First-principles data

| Formula | Space group | System | Theory | Remark | Result | measured |
|---|---|---|---|---|---|---|
| BaSrY2O5 | Cm | - | GGA-PBEsol | - | Hill-averaged shear modulus GH 46.10 GPa; Young's modulus E in the Hill approximation 121.5 GPa; highest Gamma-point phonon wavenumber of the calculated cell 521.7 cm^-1; energy of mixing ΔE_mix (reference states: Ba2Y2O5 and Sr2Y2O5, both in space group C2/m) 7.887 meV atom⁻¹; Poisson's ratio (Hill) 0.317; longitudinal acoustic velocity (polycrystalline average) 5.641 km s⁻¹ | - |
| Ta2PdGa3 | P63/mmc | - | r²SCAN | - | mean ε2 over 800–2500 nm (interband only, no Drude term) 39 | - |
| AuV2O6 | C2/c | - | r2SCAN+U shifted to the HSE06 gap | - | n∞ 2.73; high-frequency dielectric constant 7.46; Δn (long-wavelength limit) 1.286; birefringence (λ = 589 nm) 2.234; threshold energy for direct absorption of 1 per micrometer 1.40 eV | - |
| Mg3Pd4Si | I4/mmm | - | r²SCAN | - | perceptual lightness L* 78; CIELAB red-green coordinate a* 8; CIE b* 21; C* value in CIELAB color space 22 | - |
| BaSnS2 | P21/c | - | r2SCAN+rVV10 | - | E_form -1.53 eV per atom | - |
| zinc-blende CdTe | F-43m | In on Cd's site next to P on Te's site | r²SCAN | - | minimum computed energy of the pair at 5.44 Å relative to the pair at its shortest separation (total charge 0) 0.29 eV | - |
| Mg2HgCdS4 | I-42m | - | r²SCAN | - | rigidity modulus 18 GPa; E 49 GPa | - |
| Rb2NaAsF6 | Fm-3m | - | r2SCAN shifted to the HSE06 gap | - | n∞ 1.57; high-frequency dielectric constant 2.47; real refractive index (589 nm) 1.59; Abbe no. 41; threshold energy for direct absorption of 1 per micrometer 6.08 eV; calculated onset energy in excess of the band gap Eg 0.10 eV | - |
| high-pressure clinoenstatite (magnesium metasilicate) | - | - | r²SCAN | - | phonon cutoff frequency 1147 cm^-1; highest zone-center longitudinal optical phonon frequency 1139 cm^-1; mean phonon frequency 500 cm^-1; Debye temperature ΘD based on the mean phonon frequency ⟨ω⟩ 960 K; maximum phonon gap 82 cm^-1; ZPE 93.0 meV atom⁻¹ | MgSiO3 (enstatite, Pbca): Debye temperature 731 K (from elastic constants, from room-temperature mean sound velocity) |
| NaTlS2 | Pna21 | - | r2SCANh | - | calculated direct band gap 2.09 eV; calculated SOC-corrected band gap 2.08 eV; density 4.30 g/cm^3; E_compound − E_competing phases -13 meV atom⁻¹ | - |
| ScRhAl | Imma | - | r²SCAN | - | perceptual lightness L* 76; CIELAB red-green coordinate a* 3; CIE b* 2; C* value in CIELAB color space 3 | - |
| V2WCr | F-43m | - | r²SCAN | - | Bader partial charge averaged over V sites 0.57 e; Bader partial charge averaged over W sites -1.03 e; Bader partial charge averaged over Cr sites -0.10 e | - |
| Sr3Te2Se | P-3m1 | at 300 K | r2SCAN+rVV10 | - | median mean free path of heat carriers 27 nm; median vg of heat-carrying phonons 1.8 km s⁻¹; thermal-conductivity-weighted median phonon lifetime 14 ps | - |
| MnGa2BiO8 | Cmmm | on the lattice of MnGa2SbO8 | LDA | - | total magnetic moment per atom 0.16 μB per atom | - |
| UCoGe | P63/mmc | - | r²SCAN | - | elastic stiffness constant C11 185 GPa; elastic stiffness constant C12 93.6 GPa; elastic stiffness constant C13 76.3 GPa; elastic stiffness constant C33 132 GPa; elastic stiffness constant C44 67.2 GPa | - |
| CuAl5Se8 | F-43m | - | r²SCAN | - | F_vib including zero-point energy at 50 K 36 meV atom⁻¹; F_vib including zero-point energy at 100 K 33 meV atom⁻¹; F_vib including zero-point energy at 200 K 16 meV atom⁻¹; F_vib including zero-point energy at 298 K -10 meV atom⁻¹; F_vib including zero-point energy at 600 K -134 meV atom⁻¹; F_vib including zero-point energy at 1000 K -358 meV atom⁻¹ | - |
| Y10AuP5S4 | P4/mmm | - | r2SCAN, for the best-conducting or the mean polarisation | above a zero of ε1 at 1.76 eV that is too damped to count | energy of the first plasmon for the polarisation of highest conductivity or averaged over polarisations 16.70 eV | - |
| barium copper tin selenide (BaCu2SnSe4) | Ama2 | negative charge carriers (e⁻) | r2SCAN + SOC | The undoped crystal's own electrons and holes change the coefficient by 10 μV/K or more up to 10¹⁸ per cm³ at 900 K, and the second set's often at heavier doping and lower temperature too. Those values hang on the gap, and on giving electrons and holes the same relaxation time. r2SCAN usually makes a gap too narrow | Seebeck coefficient S at T = 900 K and doping concentration 1e+18 cm⁻³ -405 μV K⁻¹; Seebeck coefficient S at T = 900 K and doping concentration 1e+19 cm⁻³ -377 μV K⁻¹; Seebeck coefficient S at T = 900 K and doping concentration 1e+20 cm⁻³ -215 μV K⁻¹; Seebeck coefficient S at T = 900 K and doping concentration 1e+21 cm⁻³ -71 μV K⁻¹ | - |
| Ra2ScOsO6 | Fm-3m | 189Os nuclear gamma resonance (NGR) spectrum | r²SCAN | - | δ(Os) relative to the ¹⁸⁹Ir source 0.08 mm/s | - |
| Co6PdPt | Fm-3m | - | GGA-PBEsol | - | mean atomic volume 11.7 A^3/atom | - |
| KNaZnO2 | C2/c | - | r²SCAN | - | rms displacement of Zn along the a axis at 298 K 0.095 angstrom; √⟨u_b²⟩ of Zn at 298 K 0.107 angstrom; √⟨u_c²⟩ of Zn at 298 K 0.089 angstrom; rms displacement of O along the a axis at 298 K 0.116 angstrom; √⟨u_b²⟩ of O at 298 K 0.124 angstrom; √⟨u_c²⟩ of O at 298 K 0.102 angstrom | - |
| Sr2IrH5 | I4mm | +1.2% uniaxial strain along [001] | HSE | - | frequency of the lowest Γ-point optical mode (negative values denote imaginary frequencies) 111.4 cm^-1 | - |
| PrAlH6 | R-3m | - | TASK | - | largest atomic spin magnetic moment 1.846 μ_B | - |
| VAl10 | Fd-3m | at 600 K | r²SCAN | metallic, and in good metals electrons carry most of the heat; the lattice part leaves out scattering by electrons, so may be too high | lattice thermal conductivity 1.4 W/(m·K); monoisotopic lattice thermal conductivity 1.4 W/(m·K); lattice thermal conductivity including grain-boundary scattering (100 nm grains) 1.3 W/(m·K); lattice thermal diffusivity αL 0.59 mm²/s; constant-volume heat capacity 2.39 MJ/(m³ K); heat-capacity-weighted anharmonic linewidth (% of frequency) 5.7 | - |
| Sc3AuAl3Ge2 | P-62m | - | r²SCAN | metallic, and in good metals electrons carry most of the heat | B/G ratio 1.94; longitudinal sound velocity vL 5.50 km s⁻¹; shear sound velocity 3.04 km s⁻¹; average sound velocity 3.38 km s⁻¹; Debye temperature 385 K; minimum lattice thermal conductivity 0.94 W/(m·K) | - |
| orthorhombic LaScO3 | Pnma | Mg on La's site, in the growth that favours it most | r2SCAN with HSE06 band edges | - | formation energy (charge +1, Fermi level at VBM) 2.32 eV; formation energy (charge 0, Fermi level at VBM) 2.67 eV; formation energy (charge -1, Fermi level at VBM) 3.43 eV | - |
| Y2Mn3Al | R-3m | - | r²SCAN | - | calculated VBM–CBM gap 0.00 eV | - |
| TlScF6 | R-3 | +1.2% uniaxial strain along [0001] | GGA-PBEsol | without LO-TO splitting | highest optical phonon frequency at Γ 579 cm^-1 | - |
| NbNi2Si2 | I4/mmm | - | r²SCAN | - | lattice parameter a 3.587 angstrom; c-axis lattice parameter 9.917 angstrom; density 6.934 g/cm^3; nearest-neighbor distance averaged over all atoms 2.342 angstrom; separation of the closest pair of atoms 2.231 angstrom | - |
| BaSrCu4V4O16 | I-42d | - | r²SCAN | - | conduction-band effective mass 24.00 m0 | - |
| NbIrSi | F-43m | on the lattice of NbIrGe | optB88-vdW | - | frequency of the lowest Γ-point optical mode (negative values denote imaginary frequencies) 206.5 cm^-1 | - |
| ZrTiAs | I4/mmm | at 15 GPa | r²SCAN | - | volume change -8.334 % | - |